DFT results

Calculations on Ga$_{4}$Al$_{2}$N$_{3}$P$_{3}$ (C222) with MACE-MPA-0 (machine-learned potential) yield a lowest zone-center optical phonon frequency (negative if imaginary) of 100.2 cm^-1.

Calculations on Hg$_{2}$MgZn$_{3}$S$_{6}$ (Cm) with PET-OMat-S (machine-learned potential) yield a lowest zone-center optical phonon frequency (negative if imaginary) of 23.78 cm^-1.

With MACE-MPA-0 (machine-learned potential), we obtain for Si4S7O (P1) a lowest zone-center optical phonon frequency (negative if imaginary) of 38.61 cm^-1.

With r²SCAN, we obtain for HfTa (Pm-3m) (-2.25% biaxial strain parallel to (001)) a lowest zone-center optical phonon frequency (negative if imaginary) of 140.3 cm^-1.